According to DFT (r2SCAN), BaNb7O9 (space group P4/mmm) (absolute temperature 600 K) has a median free path (heat carriers) of 9.4 nm, a median speed (heat carriers) of 2.6 km/s and a median lifetime (heat carriers) of 4.2 ps.
According to r²SCAN+rVV10, BaGaSb (space group P3m1) (absolute temperature 300 K) has a median free path (heat carriers) of 22 nm, a median speed (heat carriers) of 2.0 km/s and a median lifetime (heat carriers) of 10 ps.
According to r²SCAN+rVV10, Al2Te5 (space group I4/m) (at 600 K) has a median free path (heat carriers) of 28 nm, a median speed (heat carriers) of 1.7 km/s and a median lifetime (heat carriers) of 15 ps.
At the DFT (r2SCAN) level, CuPt-ordered InGaP2 (space group R3m) (at 300 K) shows a median free path (heat carriers) of 330 nm, a median speed (heat carriers) of 2.5 km/s and a median lifetime (heat carriers) of 130 ps.
According to r²SCAN+U, BaNiO2 (space group Cmcm) (absolute temperature 300 K) has a median free path (heat carriers) of 9.0 nm, a median speed (heat carriers) of 3.0 km/s and a median lifetime (heat carriers) of 2.4 ps.
According to r²SCAN+U, MnTaO4 (space group C2/m) (absolute temperature 600 K) has a median free path (heat carriers) of 18 nm, a median speed (heat carriers) of 2.9 km/s and a median lifetime (heat carriers) of 4.6 ps.
According to DFT (r2SCAN), Cu2ZnGeTe2S2 (space group C2) (absolute temperature 300 K) has a median free path (heat carriers) of 110 nm, a median speed (heat carriers) of 2.3 km/s and a median lifetime (heat carriers) of 49 ps.
At the r²SCAN+rVV10 level, talc-1A (Mg3Si4O10(OH)2) (absolute temperature 300 K) shows a median free path (heat carriers) of 26 nm and a median speed (heat carriers) of 4.4 km/s.
At the DFT (r2SCAN) level, Sr2TcO4 (space group I4/mmm) (absolute temperature 600 K) shows a median free path (heat carriers) of 7.1 nm, a median speed (heat carriers) of 3.4 km/s and a median lifetime (heat carriers) of 1.9 ps.
At the r²SCAN+rVV10 level, AuAsSe (space group Pca21) (absolute temperature 600 K) shows a median free path (heat carriers) of 30 nm, a median speed (heat carriers) of 1.8 km/s and a median lifetime (heat carriers) of 16 ps.
At the DFT (r2SCAN) level, LaB2O4Cl (space group P-1) (absolute temperature 600 K) shows a median free path (heat carriers) of 2.2 nm, a median speed (heat carriers) of 3.8 km/s and a median lifetime (heat carriers) of 0.58 ps.
At the r²SCAN+rVV10 level, GeSb4S7 (space group P21/m) (absolute temperature 300 K) shows a median free path (heat carriers) of 14 nm, a median speed (heat carriers) of 1.7 km/s and a median lifetime (heat carriers) of 8.3 ps.